Q: What does r2SCAN give for hexagonal Zr4GaC2Bi (space group P-6m2, #187)?
A: The volume of the conventional unit cell is 143.0 Å³, the number of formula units Z is 1 and the volume per atom is 17.88 Å³.

Q: What does rev-vdW-DF2 give for monoclinic BF2 (space group P21/c, #14)?
A: The volume of the conventional unit cell is 155.8 Å³ and the number of atoms in the cell is 12.

Q: What does PBE give for rhombohedral KMnBr2Cl2 (space group R-3, #148)?
A: The volume of the conventional unit cell (hexagonal axes) is 1665 Å³, the number of atoms in the cell is 54 and the volume per atom is 30.84 Å³.

Task: estimate the r2SCAN+rVV10 result for SbSI (space group Pnma).
Answer: volume of the conventional unit cell 392.2 Å³ and number of atoms in the cell 12

Task: estimate the PBEsol result for diamond cubic Si (space group Fd-3m).
Answer: volume of the conventional unit cell (8 atoms) 160.6 Å³

Task: estimate the r2SCAN result for hexagonal RbPb(CO3)F (space group P-6m2, #187).
Answer: volume of the conventional unit cell (7 atoms) 120.4 Å³

Q: What does SOGGA give for monoclinic Na2NiPd2 (space group C2/m, #12)?
A: The volume of the conventional unit cell is 188.6 Å³ and the number of formula units Z is 2.

Q: What does PBE+D3 give for perovskite KCuF3 (space group I4/mcm, #140)?
A: The volume of the conventional unit cell (Z = 4) is 272.4 Å³.